DFT results

In5Sb in P-62m / r2SCAN / formation energy relative to the convex hull: 141 meV per atom / cohesive energy Ec: 2.37 eV per atom / N(EF): 0.53 per eV per atom / bare Sommerfeld coefficient: 7.44 mJ/(mol K²) / mass density: 7.17 g/cm³ / formation energy with SOC: 0.057 eV per atom
BaCu6As4 in I4/mmm / r2SCAN / formation energy relative to the convex hull: 42 meV per atom / cohesive energy Ec: 3.63 eV per atom / N(EF): 0.42 per eV per atom / bare Sommerfeld coefficient: 11.0 mJ/(mol K²) / mass density: 6.91 g/cm³
Cs3AgMg2Br9 in P-3m1 / r2SCAN+rVV10 / formation energy relative to the convex hull: 60 meV per atom / cohesive energy Ec: 3.08 eV per atom / N(EF): 0.20 per eV per atom / bare Sommerfeld coefficient: 7.0 mJ/(mol K²) / mass density: 4.54 g/cm³
La₂Ru₅B₄ in Fmmm / r2SCAN / formation energy relative to the convex hull: 44 meV per atom / cohesive energy Ec: 6.32 eV per atom / N(EF): 0.61 per eV per atom / bare Sommerfeld coefficient: 15.7 mJ/(mol K²) / mass density: 8.68 g/cm³
BaAg₂ZnGa in Imm2 / r2SCAN / formation energy relative to the convex hull: 67 meV per atom / cohesive energy Ec: 2.66 eV per atom / N(EF): 0.49 per eV per atom / bare Sommerfeld coefficient: 5.80 mJ/(mol K²) / mass density: 6.94 g/cm³
CoPtSnO₆ in P4₂nm / r2SCAN+U / formation energy relative to the convex hull: 83 meV per atom / N(EF): 0.23 per eV per atom / bare Sommerfeld coefficient: 4.86 mJ/(mol K²) / mass density: 7.84 g/cm³ / formation energy with SOC: -1.166 eV per atom
Sc₂V₃Ge₄ in P2₁/c / r2SCAN / formation energy relative to the convex hull: 0.0 meV per atom / cohesive energy Ec: 4.86 eV per atom / N(EF): 0.36 per eV per atom / bare Sommerfeld coefficient: 7.65 mJ/(mol K²) / mass density: 6.15 g/cm³
AgZn₃ in Pmm2 / r2SCAN / formation energy relative to the convex hull: 8 meV per atom / cohesive energy Ec: 1.85 eV per atom / N(EF): 0.21 per eV per atom / bare Sommerfeld coefficient: 2.00 mJ/(mol K²) / mass density: 8.50 g/cm³